Computed values

Te on Sb's site in BiSbTe3 [R3m] was studied in r2SCAN+rVV10 with HSE06 band edges, where its unpaired-spin count for q = +1 equals 0.00, its unpaired-spin count for q = 0 equals 1 and its unpaired-spin count for q = -1 equals 0.00.
GaLa2N3 [C2/c] was studied in HSE, where its calculated direct band gap equals 2.79 eV, its density ρ equals 6.97 g/cm^3 and its energy above the convex hull of competing phases equals -14 meV/atom. As measured, GaLa2N3 (phase not stated) has a density of 6.97 g/cm³ (167 K, calculated from X-ray cell).
NiCo [Pmma] was studied in r²SCAN, where its distance between nearest cobalt atoms equals 2.43 Å and its distance between nearest nickel atoms equals 2.43 Å.
Au4GeBi [F-43m] was studied in r²SCAN, where its R at λ = 450 nm equals 56 %, its R at λ = 550 nm equals 53 %, its R at λ = 633 nm equals 55 % and its R at λ = 650 nm equals 56 %.
Within r²SCAN, W3B4 [Immm] is found to have a formation energy of -0.25 eV per atom.
Within r²SCAN, the Hf 4f core level of HfS3 [P21/m] (reference: hafnium, in space group 194) is found to have an electron binding energy with the valence band edge Ev taken as zero of 14.95 eV, a core-level shift (CLS) of 0.75 eV, an initial-state CLS of -0.17 eV and a final-state screening contribution to the chemical shift of 0.92 eV.
CrFe6Ge [P4/mmm] was studied in r²SCAN, where its bandwidth of hyperbolic dispersion equals 0.00 eV and its mean imaginary part of the interband dielectric function from 800 to 2500 nm equals 38.
Within r2SCAN+rVV10, praseodymium monoarsenide [Fm-3m] is found to have an imaginary part of the dielectric constant due to interband transitions at 0.5 eV of 5.2, an imaginary part of the dielectric constant due to interband transitions at 0.75 eV of 12, an imaginary part of the dielectric constant due to interband transitions at 1 eV of 12, an imaginary part of the dielectric constant due to interband transitions at 1.25 eV of 12, an imaginary part of the dielectric constant due to interband transitions at 1.5 eV of 11 and an imaginary part of the dielectric constant due to interband transitions at 2 eV of 8.9.